Simulation summary

Cd(CH4N2S)2(SCN)2 (P-1) by r2SCAN+rVV10 -> energy above hull 86 meV/atom, cohesive energy 4.18 eV/atom, density 2.19 g/cm³
LiBa₃IrO₆ (C2/c) by r2SCAN meta-GGA -> energy above hull 0.0 meV/atom, cohesive energy 5.17 eV/atom, density 6.87 g/cm³, formation energy with spin-orbit coupling -2.282 eV/atom
Tl₂HfI₅Cl (I4mm) by r2SCAN+rVV10 -> energy above hull 46 meV/atom, cohesive energy 3.26 eV/atom, density 6.12 g/cm³, formation energy with spin-orbit coupling -0.985 eV/atom
Ag₂MnTeO₆ (R3) by r2SCAN+U -> energy above hull 0.0 meV/atom, density 6.44 g/cm³, formation energy with spin-orbit coupling -1.111 eV/atom